DFT results

r2SCAN predicts that Sr15Ca4Mg [P4/mmm] has an E_coh per atom of 1.82 eV/atom and a crystallographic density Dx of 2.41 g/cm^3.
r2SCAN with HSE06 band edges predicts that a F-on-Te substitution in LaCuTeS [P2_1/c] (at the allowed chemical potentials that minimize its formation energy) has a defect formation energy at mid-gap of 2.28 eV.
B3LYP gives In2Ga4PAs5 [Pmm2] a computed lowest direct bandgap of 0.790 eV.
r2SCAN+rVV10 gives BaIn2Te2Se2 [Cccm] a barycentre of the filled part of the Te 5s band referenced to the valence band edge Ev of -10.14 eV, a per-atom electron population of the occupied Te(5p) states of 4.6, a barycentre of the filled part of the Te 5p band referenced to the valence band edge Ev of -1.50 eV, a per-atom electron population of the occupied Se(4p) states of 4.8 and a barycentre of the filled part of the Se 4p band referenced to the valence band edge Ev of -1.72 eV.
r2SCAN+rVV10 predicts that Tl3La2CeTe6 [C2/m] has a per-atom electron population of the occupied Ce(5d) states of 1.8, a per-atom electron population of the occupied Ce(4f) states of 1.2, a barycentre of the filled part of the Ce 4f band referenced to the valence band edge Ev of -0.12 eV, a per-atom electron population of the occupied Te(5s) states of 1.7, a barycentre of the filled part of the Te 5s band referenced to the valence band edge Ev of -10.60 eV and a per-atom electron population of the occupied Te(5p) states of 4.5.
r2SCAN gives Rh2ZnIn [P4/mmm] a small-sphere absorption in water over the 400–700 nm range of 18 μm²/μm³ and a small-sphere absorption in water over the 700–1350 nm range of 7.0 μm²/μm³.
r2SCAN predicts that VMo2Cr [P4/mmm] has a mean atomic volume of 13.9 A^3/atom.
AMSET without the carriers' screening of phonons (r2SCAN's bands fitted to HSE06's, with spin-orbit coupling) predicts that MgGa2SnN4 [I-42m] has an electron mobility at 900 K (AMSET) of 81 cm²/(V s), a maximum n-type power factor at 900 K (AMSET) of 5.3 μW/(cm K²), a S (AMSET, ne = 10¹⁹ cm⁻³, T = 900 K) of -216 μV/K, a ZT at optimal n-type doping (T = 900 K, assumed κL) of 0.36, an electron mobility μe at 900 K along the second-highest-mobility axis (AMSET) of 79 cm²/(V s) and a 1/τ_POP (electrons, pure crystal, 900 K) of 96.5 per ps.
r2SCAN+rVV10 gives the (100) face of SrCuNiF6 [C2] (5.4 Å thick film) a surface electron affinity χ of 5.30 eV.
r2SCAN predicts that InGa3Sn3 [P6_3/m] has an unscreened free-carrier plasma energy ħω_p of 7.15 eV, a minimum unscreened plasma energy over polarizations of 6.33 eV, a lowest plasmon frequency of 13.02 eV, a localised surface plasmon Q factor (−ε1/ε2) for 633 nm light of 2.4, a solar absorptance of an opaque sample of 10 % and a T_lum (film thickness 10 nm) of 11 %.
r2SCAN gives Fe4CoNi [C2/m] an orbital-resolved DOS at EF for Fe 3d (eV⁻¹ per Fe atom) of 0.66, an orbital-resolved DOS at EF for Co 3d (eV⁻¹ per Co atom) of 0.23 and an orbital-resolved DOS at EF for Ni 3d (eV⁻¹ per Ni atom) of 0.84.
SevenNet-0 (machine-learned potential) gives TaVIr6Al4 [I4/mmm] (-1.2% uniaxial strain along [001]) a lowest Γ-point phonon frequency excluding acoustic modes (imaginary reported as negative) of 39.82 cm⁻¹.
LDA gives Mn2FePb [P4/mmm] an element-resolved orbital moment for the most magnetic element of 0.021 Bohr magnetons.
HSE06 predicts that Zr2InZn [P4/mmm] has a lowest Γ-point phonon frequency excluding acoustic modes (imaginary reported as negative) of 99.08 cm⁻¹.
r2SCAN predicts that TaCu2In [Fm-3m] has a lowest Γ-point phonon frequency excluding acoustic modes (imaginary reported as negative) of 140.1 cm⁻¹.
r2SCAN+rVV10 predicts that KHo2CuSe4 [Cmcm] has an elastic stiffness constant C11 of 113 GPa, an elastic stiffness constant C12 of 33.7 GPa, an elastic stiffness constant C13 of 26.1 GPa, an elastic stiffness constant C22 of 77.0 GPa, an elastic stiffness constant C23 of 37.5 GPa and an elastic stiffness constant C33 of 97.5 GPa.